First-principles data

VASP (PBE, rigid bands) run on Cl|Si6|NC at −2% strain with 16×10¹² holes per cm² finished: Stark shift of the gap = -86 meV, gate voltage = -2.14 V, capacitance-equivalent thickness = 1.69 nm
VASP (PBE, rigid bands) run on 2% compressively strained Br/Si3Ge1/methyl film with a sheet hole concentration of 5×10¹² cm⁻² finished: Stark shift of the gap = -130 meV
Our DFT code (LDA, rigid bands) run on H/Ge4/H at a sheet electron density of 5×10¹² cm⁻² finished: Stark shift of the gap = -25 meV, gate voltage = 0.778 V, capacitance-equivalent thickness = 2.27 nm